{"formula": "La3Pd2Al7", "sg": "R-3m, no. 166", "xc": "DFT (r2SCAN)", "E_hull [meV atom⁻¹]": 0.0, "atomization energy per atom [eV atom⁻¹]": 4.48, "density of states at the Fermi energy [per eV per atom]": 0.44, "bare electronic specific heat coefficient γ [mJ/(mol K²)]": 12.4, "mass per unit volume [g/cm^3]": 5.53}
{"formula": "La5PdBi2", "sg": "Pnma, no. 62", "xc": "r2SCAN+rVV10", "E_hull [meV atom⁻¹]": 18, "atomization energy per atom [eV atom⁻¹]": 4.72, "density of states at the Fermi energy [per eV per atom]": 0.84, "bare electronic specific heat coefficient γ [mJ/(mol K²)]": 15.76, "mass per unit volume [g/cm^3]": 7.84, "SOC-corrected formation energy [eV atom⁻¹]": -0.872}
{"formula": "zirconium monophosphide (ZrP)", "sg": "Fm-3m, no. 225", "observed": "density = 5.43 g/cm³ (α, X-ray)", "xc": "DFT (r2SCAN)", "E_hull [meV atom⁻¹]": 44, "atomization energy per atom [eV atom⁻¹]": 6.05, "density of states at the Fermi energy [per eV per atom]": 0.45, "bare electronic specific heat coefficient γ [mJ/(mol K²)]": 2.14, "mass per unit volume [g/cm^3]": 5.48}
{"formula": "Ti6AlSb", "sg": "Amm2, no. 38", "xc": "DFT (r2SCAN)", "E_hull [meV atom⁻¹]": 15, "atomization energy per atom [eV atom⁻¹]": 4.63, "density of states at the Fermi energy [per eV per atom]": 0.49, "bare electronic specific heat coefficient γ [mJ/(mol K²)]": 9.36, "mass per unit volume [g/cm^3]": 5.24, "SOC-corrected formation energy [eV atom⁻¹]": -0.354}